amorphous Ge48As13Te39
functional: r2SCAN+rVV10
remark: a learned potential made the glass
mass per unit volume: 5.42 g cm⁻³

trigonal cesium rubidium cadmium bromide (Cs3RbCd2Br8) (#164)
functional: r2SCAN+rVV10
splitting of the top two valence bands: 0.00 eV

cubic calcium zinc nitride (Ca6Zn16N) (#229)
functional: r2SCAN
ω_p: 3.64 eV
root mean square (RMS) electron velocity on the Fermi surface: 3.84 ×10⁵ m/s
product of electrical resistivity ρ and carrier mean free path λ: 16.5 ×10⁻¹⁶ Ω m²

monoclinic BaFeTeO6 (#5)
functional: r2SCAN
bulk modulus B_0: 95 GPa

trigonal Cs2La2SSe3 (#156), ε_biax = +1.5% in the (0001) plane
functional: PBEsol
lowest q = 0 optical phonon frequency ν_opt (minus sign if imaginary): 31.49 cm⁻¹
⟨ε_∞⟩: 5.312
directionally averaged long-wavelength refractive index: 2.305
Δn (n_e − n_o): -0.218

hexagonal copper germanide (Cu3Ge) (#185)
functional: r2SCAN
lowest principal value of ρ_e-ph at 300 K from r2SCAN with any correction for spin-orbit interaction: 16.64 μΩ cm

triclinic KCdSbBr5Cl (#1)
functional: r2SCAN
⟨ε_∞⟩: 3.523
directionally averaged long-wavelength refractive index: 1.877

monoclinic molybdenum indium gallium oxide (Mo2InGaO6) (#6)
functional: r2SCAN
DOS near E_F (about ±0.4 eV): 0.152 states/eV per atom
highest Γ-point phonon frequency of the simulation cell: 678.3 cm⁻¹
largest local spin magnetic moment μ_spin: 1.323 μB

CdZn3S4 (P-43m), interstitial C
functional: r2SCAN, against HSE06's band edges
defect donor level below the conduction band edge: 1.56 eV
acceptor level above the VBM: 2.31 eV
ionization energy of the deepest defect level, measured from the nearer band edge: 1.38 eV

rhombohedral Y2NS (#166)
functional: r2SCAN
minimum plasma energy over polarizations: 3.97 eV
ω_p,mid/ω_p,max (principal values): 1
solar absorptance of a flat surface: 52 %
visible light transmission (VLT) at 200 nm film thickness: 1 %
plasmonic FOM (−Re ε/Im ε) at 555 nm: 0.12
reflectance R at λ = 555 nm: 27 %

CaTaIr (P4/nmm), (100) surface, 6.7 Å film
functional: PBEsol
work function: 3.76 eV

orthorhombic W-V compound W2V3 (#69)
functional: HSE06
calculated band gap: 0.00 eV